Calculated properties

Task: estimate the LDA (VWN) result for Mg4NiRhCo2Sb4 [I222, #23].
Answer: net magnetic moment μ 0.1 μB per atom